| compound | space group | case | theory | remark | result |
|---|---|---|---|---|---|
| WIrZn | #129 | - | r2SCAN meta-GGA | metallic, and in good metals electrons carry most of the heat | bulk over shear modulus 2.06; longitudinal sound speed 4.59 km/s; transverse sound speed 2.49 km/s; mean sound speed 2.78 km/s; Debye temperature 339 K; minimum lattice thermal conductivity 0.89 W/(m K) |
| RbPuCl$_5$ | #15 | - | r²SCAN+rVV10 | - | nearest neighbours (Pu–Cl) 2.53 Å; nearest neighbours (Rb–Cl) 3.25 Å |
| Y$_3$Rh$_2$AgIn$_3$(11-20) surface | #189 | In termination above 2 Y | r2SCAN meta-GGA | - | work function 3.41 eV |
| TaTi$_3$C$_2$N$_2$ | #187 | - | DFT (PBEsol) | - | lowest optical phonon at the zone centre (negative if imaginary) 107.8 cm⁻¹; resistivity from phonons at 300 K (in the basal plane) 38.55 μΩ cm; resistivity from phonons at 300 K (along c) 23.74 μΩ cm; electron-phonon coupling constant λ 0.590; electrons' mean free path at 300 K 4.711 nm |